HSE06+SOC predicts that mobile electrons in Mg1 Na2 O8 P2 Sr1 in No. 15 has a Seebeck coefficient S at T = 600 K and doping concentration 1e+18 cm⁻³ of -486 uV/K, a Seebeck coefficient S at T = 600 K and doping concentration 1e+19 cm⁻³ of -290 uV/K and a Seebeck coefficient S at T = 600 K and doping concentration 1e+20 cm⁻³ of -119 uV/K. HSE06+SOC gives holes in the valence band of La1 O6 Sr2 Ta1 in No. 14 (remark: The holes are so heavy that they may hop rather than move in bands, which the calculation assumes) a Seebeck coefficient S at T = 600 K and doping concentration 1e+18 cm⁻³ of 823 uV/K, a Seebeck coefficient S at T = 600 K and doping concentration 1e+19 cm⁻³ of 624 uV/K, a Seebeck coefficient S at T = 600 K and doping concentration 1e+20 cm⁻³ of 426 uV/K and a Seebeck coefficient S at T = 600 K and doping concentration 1e+21 cm⁻³ of 226 uV/K. HSE06+SOC predicts that holes in the valence band of Ag3 O4 Sb1 in No. 91 has a Seebeck coefficient S at T = 600 K and doping concentration 1e+18 cm⁻³ of 731 uV/K, a Seebeck coefficient S at T = 600 K and doping concentration 1e+19 cm⁻³ of 533 uV/K, a Seebeck coefficient S at T = 600 K and doping concentration 1e+20 cm⁻³ of 337 uV/K and a Seebeck coefficient S at T = 600 K and doping concentration 1e+21 cm⁻³ of 151 uV/K. HSE06+SOC predicts that mobile electrons in Ca3 N6 W2 in No. 139 has a Seebeck coefficient S at T = 600 K and doping concentration 1e+18 cm⁻³ of -2 uV/K, a Seebeck coefficient S at T = 600 K and doping concentration 1e+19 cm⁻³ of -2 uV/K, a Seebeck coefficient S at T = 600 K and doping concentration 1e+20 cm⁻³ of -3 uV/K and a Seebeck coefficient S at T = 600 K and doping concentration 1e+21 cm⁻³ of -12 uV/K. HSE06 predicts that mobile electrons in Dy1 H3 in No. 165 has a Seebeck coefficient S at T = 600 K and doping concentration 1e+18 cm⁻³ of -56 uV/K, a Seebeck coefficient S at T = 600 K and doping concentration 1e+19 cm⁻³ of -245 uV/K and a Seebeck coefficient S at T = 600 K and doping concentration 1e+20 cm⁻³ of -106 uV/K. r2SCAN+SOC gives holes in the valence band of Al1 Hf2 Ni2 Sb1 in No. 122 (remark: The undoped crystal's own electrons and holes change the coefficient by 10 μV/K or more up to 10¹⁹ per cm³ at 600 K and up to 10²⁰ at 900 K, and the second set's often at heavier doping and lower temperature too. Those values, of which some even have their sign reversed, hang on the gap, and on giving electrons and holes the same relaxation time. HSE06 gives these bands a gap of 0.59 eV) a Seebeck coefficient S at T = 600 K and doping concentration 1e+18 cm⁻³ of 42 uV/K, a Seebeck coefficient S at T = 600 K and doping concentration 1e+19 cm⁻³ of 537 uV/K, a Seebeck coefficient S at T = 600 K and doping concentration 1e+20 cm⁻³ of 366 uV/K and a Seebeck coefficient S at T = 600 K and doping concentration 1e+21 cm⁻³ of 178 uV/K. HSE06+SOC gives mobile electrons in ullmannite-type BiIrTe a Seebeck coefficient S at T = 600 K and doping concentration 1e+18 cm⁻³ of -694 uV/K, a Seebeck coefficient S at T = 600 K and doping concentration 1e+19 cm⁻³ of -500 uV/K, a Seebeck coefficient S at T = 600 K and doping concentration 1e+20 cm⁻³ of -306 uV/K and a Seebeck coefficient S at T = 600 K and doping concentration 1e+21 cm⁻³ of -134 uV/K. HSE06+SOC predicts that holes in the valence band of Rb1 Sb2 Se4 in No. 2 has a Seebeck coefficient S at T = 600 K and doping concentration 1e+18 cm⁻³ of 612 uV/K, a Seebeck coefficient S at T = 600 K and doping concentration 1e+19 cm⁻³ of 414 uV/K, a Seebeck coefficient S at T = 600 K and doping concentration 1e+20 cm⁻³ of 222 uV/K and a Seebeck coefficient S at T = 600 K and doping concentration 1e+21 cm⁻³ of 68 uV/K.